Simulation summary

Ca2Ga2Se2S3 (P-3m1); r2SCAN + SOC; undoped Seebeck coefficient α at 900 K (scattering rate ∝ DOS) -742 μV K⁻¹
orthorhombic ZrSn2Se4 (Pbam); r2SCAN + SOC (remark: The undoped crystal's own electrons and holes change the coefficient by 10 μV/K or more up to 10¹⁸ per cm³ at 600 K and up to 10¹⁹ at 900 K, and the second set's often at heavier doping and lower temperature too. Those values hang on the gap, and on giving electrons and holes the same relaxation time. r2SCAN usually makes a gap too narrow. HSE06 gives these bands a gap of 0.99 eV); undoped Seebeck coefficient α at 600 K (scattering rate ∝ DOS) 308 μV K⁻¹; undoped Seebeck coefficient α at 900 K (scattering rate ∝ DOS) 147 μV K⁻¹
orthorhombic Ba5As2OS (Cmc2_1); HSE06 + SOC; undoped Seebeck coefficient α at 600 K (scattering rate ∝ DOS) -185 μV K⁻¹; undoped Seebeck coefficient α at 900 K (scattering rate ∝ DOS) -213 μV K⁻¹
LuAuGe (P63mc); r2SCAN + SOC (remark: The undoped crystal's own electrons and holes change the coefficient by 10 μV/K or more up to 10²⁰ per cm³ at 300 K, up to 10²⁰ at 600 K and up to 10²⁰ at 900 K, and the second set's often at heavier doping and lower temperature too. Those values, of which some even have their sign reversed, hang on the overlap, and on giving electrons and holes the same relaxation time. r2SCAN can close a real gap); undoped Seebeck coefficient α at 300 K (scattering rate ∝ DOS) 104 μV K⁻¹; undoped Seebeck coefficient α at 600 K (scattering rate ∝ DOS) 65 μV K⁻¹; undoped Seebeck coefficient α at 900 K (scattering rate ∝ DOS) 47 μV K⁻¹
trigonal HgSnSe (P3m1); HSE06 + SOC; undoped Seebeck coefficient α at 300 K (scattering rate ∝ DOS) -5 μV K⁻¹; undoped Seebeck coefficient α at 600 K (scattering rate ∝ DOS) -6 μV K⁻¹; undoped Seebeck coefficient α at 900 K (scattering rate ∝ DOS) -2 μV K⁻¹
half-Heusler ScPdSb; r2SCAN + SOC (remark: The undoped crystal's own electrons and holes change the coefficient by 10 μV/K or more up to 10¹⁸ per cm³ at 300 K, up to 10¹⁹ at 600 K and up to 10²⁰ at 900 K, and the second set's often at heavier doping and lower temperature too. Those values hang on the gap, and on giving electrons and holes the same relaxation time. HSE06 gives these bands a gap of 0.40 eV); undoped Seebeck coefficient α at 300 K (scattering rate ∝ DOS) 446 μV K⁻¹; undoped Seebeck coefficient α at 600 K (scattering rate ∝ DOS) 238 μV K⁻¹; undoped Seebeck coefficient α at 900 K (scattering rate ∝ DOS) 173 μV K⁻¹
trigonal GeAs4Se7 (P-3m1); r2SCAN + SOC (remark: The undoped crystal's own electrons and holes change the coefficient by 10 μV/K or more up to 10¹⁹ per cm³ at 600 K and up to 10²⁰ at 900 K, and the second set's often at heavier doping and lower temperature too. Those values, of which some even have their sign reversed, hang on the gap, and on giving electrons and holes the same relaxation time. r2SCAN usually makes a gap too narrow. HSE06 gives these bands a gap of 0.66 eV); undoped Seebeck coefficient α at 300 K (scattering rate ∝ DOS) -760 μV K⁻¹; undoped Seebeck coefficient α at 600 K (scattering rate ∝ DOS) -364 μV K⁻¹; undoped Seebeck coefficient α at 900 K (scattering rate ∝ DOS) -233 μV K⁻¹
Ba2Si (Pnma); r2SCAN + SOC (remark: The undoped crystal's own electrons and holes change the coefficient by 10 μV/K or more up to 10¹⁸ per cm³ at 300 K, up to 10¹⁹ at 600 K and up to 10²⁰ at 900 K, and the second set's often at heavier doping and lower temperature too. Those values, of which some even have their sign reversed, hang on the gap, and on giving electrons and holes the same relaxation time. r2SCAN usually makes a gap too narrow. HSE06 gives these bands a gap of 0.32 eV); undoped Seebeck coefficient α at 300 K (scattering rate ∝ DOS) -191 μV K⁻¹; undoped Seebeck coefficient α at 600 K (scattering rate ∝ DOS) -109 μV K⁻¹; undoped Seebeck coefficient α at 900 K (scattering rate ∝ DOS) -93 μV K⁻¹